{"formula": "Y2GeTaN5", "sg": "Cmc21", "xc": "HSE06+SOC", "intrinsic electrical conductivity in the a direction divided by the relaxation time at 600 K [×10¹⁸ per Ω m s]": 0.00011, "intrinsic electrical conductivity in the a direction divided by the relaxation time at 900 K [×10¹⁸ per Ω m s]": 0.0084, "undoped conductivity σ along lattice vector b divided by scattering time τ at 600 K [×10¹⁸ per Ω m s]": 2.6e-05, "undoped conductivity σ along lattice vector b divided by scattering time τ at 900 K [×10¹⁸ per Ω m s]": 0.0020, "relaxation-time-normalized electrical conductivity of the undoped crystal parallel to the c axis at 600 K [×10¹⁸ per Ω m s]": 5.6e-05, "relaxation-time-normalized electrical conductivity of the undoped crystal parallel to the c axis at 900 K [×10¹⁸ per Ω m s]": 0.0041}
{"formula": "SrAu3Sn3", "sg": "Pmmn", "xc": "r²SCAN", "occupation n_5d per Au atom": 9.7, "barycentre of the filled part of the Au 5d band referenced to the Fermi energy [eV]": -5.10, "occupation n_5s per Sn atom": 1.7, "barycentre of the filled part of the Sn 5s band referenced to the Fermi energy [eV]": -7.35, "occupation n_5p per Sn atom": 2.9, "barycentre of the filled part of the Sn 5p band referenced to the Fermi energy [eV]": -3.50}
{"formula": "MnPt2Te6", "sg": "C2/m", "xc": "r2SCAN+rVV10", "elastic constant C11 [GPa]": 42.5, "elastic constant C12 [GPa]": 17.2, "elastic constant C13 [GPa]": 16.3, "elastic constant C22 [GPa]": 97.5, "elastic constant C23 [GPa]": 32.7, "elastic constant C33 [GPa]": 82.6}
{"formula": "MgRu2O6", "sg": "P321", "case": "(0001) surface, ending in 3 O (out of 9 O) over MgRu3, 9 O and Mg2Ru3", "xc": "r²SCAN", "work function Φ [eV]": 5.82}
{"formula": "TbTe", "sg": "Fm-3m", "xc": "r2SCAN+rVV10, from the optical spectrum", "free-carrier plasma frequency ω_p [eV]": 6.04}
{"formula": "Rh3Ir2Pt3", "sg": "Immm", "xc": "r²SCAN", "ρλ figure of merit along the worst transport axis [×10⁻¹⁶ Ω m²]": 5.80}
{"formula": "Sc3Rh", "sg": "Pnma", "case": "(010) surface, 8.4 Å film", "xc": "vdW-DF2", "work function Φ [eV]": 2.33}
{"formula": "Pd2Au2Zn5", "sg": "P-1", "xc": "r²SCAN", "compression modulus [GPa]": 131}
{"formula": "Na2PdH6", "sg": "Fm-3m", "case": "+2% uniaxial strain along [001]", "xc": "r²SCAN", "lowest optical phonon frequency at Γ (imaginary shown as negative) [cm^-1]": 136.8, "⟨ε_∞⟩": 3.281, "long-wavelength refractive index n_∞ averaged over polarisation directions": 1.811, "Δn (n_e − n_o)": -0.002}
{"formula": "CuInSeS", "sg": "Cc", "case": "substitutional Mg on the In site", "xc": "r2SCAN with HSE06 band edges", "ε(-/0) − E_v [eV]": 0.05, "E_c − ε(-/0) [eV]": 0.95}
{"formula": "NaEuTi2O6", "sg": "Pmn21", "xc": "r²SCAN", "occupation n_5d per Eu atom": 1.1, "mean energy of the filled europium 5d states measured from the valence band edge [eV]": -2.94, "occupation n_4f per Eu atom": 6.2, "mean energy of the filled europium 4f states measured from the valence band edge [eV]": -0.90, "occupation n_3d per Ti atom": 2.0, "mean energy of the filled titanium 3d states measured from the valence band edge [eV]": -3.25}
{"formula": "K2U2ZrS6", "sg": "C2/m", "xc": "r2SCAN+rVV10", "Zr–S nearest-neighbor distance [Å]": 2.61, "U–S nearest-neighbor distance [Å]": 2.77, "K–S nearest-neighbor distance [Å]": 3.15}
{"formula": "Pd6AgSb", "sg": "P4/mmm", "xc": "r²SCAN", "compression modulus [GPa]": 161}
{"formula": "Mg2CuAu5", "sg": "Pbam", "xc": "HSE", "calculated band-gap energy [eV]": 0.00}
{"formula": "RbMnF4", "sg": "P21/c", "xc": "r2SCAN+U and HSE06", "position of the strongest infrared absorption band [cm^-1]": 626, "integrated intensity of the strongest infrared absorption band [km/mol]": 406, "sum of infrared (IR) band intensities [km/mol]": 1496, "highest LO frequency of the IR-active modes [cm^-1]": 703}
{"formula": "Sr2InBi4", "sg": "P-4m2", "xc": "r2SCAN+rVV10", "spectral position of the reflectivity minimum [nm]": 620, "reflectance at the dip minimum [%]": 29}
{"formula": "BaZnOS", "sg": "P3m1", "xc": "r²SCAN", "lowest optical phonon frequency at Γ (imaginary shown as negative) [cm^-1]": 81.26, "average κ_L at room temperature [W/mK]": 3.543, "in-plane (⊥ c) lattice thermal conductivity at room temperature [W/mK]": 3.683, "c-axis component of the lattice thermal conductivity tensor at room temperature [W/mK]": 3.262, "mean κ_lat of the monoisotopic crystal at room temperature [W/mK]": 3.562}
{"formula": "NiPdGa", "sg": "Pnma", "xc": "r²SCAN", "plasma frequency ω_p [eV]": 4.08, "r.m.s. Fermi speed [×10⁵ m/s]": 4.06, "ρλ [×10⁻¹⁶ Ω m²]": 13.1, "lowest Drude plasma frequency [eV]": 2.91, "maximum plasma frequency [eV]": 4.95, "product of resistivity and electron mean free path along the most favourable axis [×10⁻¹⁶ Ω m²]": 10.1}
{"formula": "film of Al(100) [Fm-3m] on BN(110) [F-43m]", "xc": "r2SCAN+rVV10 with HSE06 band edges", "remark": "this method failed a lab check: a barrier's change between two metals on one substrate", "n-type barrier height [eV]": 3.07, "p-type barrier height [eV]": 2.72}
{"formula": "Ti2Ta5", "sg": "I4/mmm", "xc": "r²SCAN", "net magnetic moment μ [Bohr magnetons per atom]": 0.00}
{"formula": "CaMg2N2", "sg": "P-3m1", "xc": "r²SCAN", "total (electronic + ionic) dielectric constant": 15.7}
{"formula": "CsScCdBr6", "sg": "P312", "xc": "LDA", "cell volume per atom [Å^3/atom]": 35.7}
{"formula": "YPdAl5", "sg": "P4/mmm", "xc": "HSE", "remark": "without LO-TO splitting", "top zone-centre optical mode [cm^-1]": 347}
{"formula": "AlAs0.375Sb0.625/Al0.1875Ga0.8125As0.75Sb0.25 on InP(001)", "xc": "HSE06+SOC", "band offset CBM(Al0.1875Ga0.8125As0.75Sb0.25) − CBM(AlAs0.375Sb0.625) [eV]": -0.427, "band offset VBM(AlAs0.375Sb0.625) − VBM(Al0.1875Ga0.8125As0.75Sb0.25) [eV]": -0.115, "calculated E_g(AlAs0.375Sb0.625) [eV]": 1.414, "calculated E_g(Al0.1875Ga0.8125As0.75Sb0.25) [eV]": 0.872}
{"formula": "YFeO4", "sg": "I41/amd", "xc": "r2SCAN+U", "valence-band effective DOS at room temperature [cm^-3]": 1.7e+19, "energy separation to the next valence band of the same spin [eV]": 0.59, "absolute energy difference between the majority- and minority-spin VBMs [eV]": 1.24}
{"formula": "NaNO2", "sg": "Imm2", "xc": "r²SCAN", "high-frequency dielectric constant": 2.19, "min ω_opt(Γ) [cm^-1]": 138, "ω_max(Γ) with LO–TO splitting [cm^-1]": 1385, "mean polar phonon frequency [cm^-1]": 198}
{"formula": "YRhAu2", "sg": "P4/mmm", "xc": "optB86b-vdW", "density of electronic states g(E) within roughly 0.2 eV on either side of the Fermi level [states/eV per atom]": 0.152, "mean Fermi velocity ⟨v_F⟩ [10⁵ m/s]": 6.372}
{"formula": "PbO2", "sg": "C2/m", "case": "at 600 K", "xc": "r²SCAN", "lattice thermal conductivity (κ_l) along [100] [W/mK]": 3.2, "κ_lat (b axis) [W/mK]": 6.3, "lattice thermal conductivity along the c axis [W/mK]": 2.8}
{"formula": "Fe3Zn", "sg": "Pm-3m", "xc": "r²SCAN", "net magnetic moment μ [Bohr magnetons per atom]": 1.95}
{"formula": "ZnPdTeO6", "sg": "P-31c", "xc": "r²SCAN", "per-axis rms displacement of Zn atoms from equilibrium at 0 K [Å]": 0.044, "per-axis rms displacement of Pd atoms from equilibrium at 0 K [Å]": 0.029, "per-axis rms displacement of Te atoms from equilibrium at 0 K [Å]": 0.028, "per-axis rms displacement of O atoms from equilibrium at 0 K [Å]": 0.052}
{"formula": "Na2AcLuS4", "sg": "P2/m", "case": "on the lattice of Na2AcLuSe4", "xc": "HSE", "remark": "without LO-TO splitting", "top zone-centre optical mode [cm^-1]": 255}
{"formula": "BSi2P", "sg": "I-42d", "case": "at 6 GPa", "xc": "PET-MAD-S 1.6 (machine-learned potential)", "lowest optical phonon frequency at Γ (imaginary shown as negative) [cm^-1]": 211.8}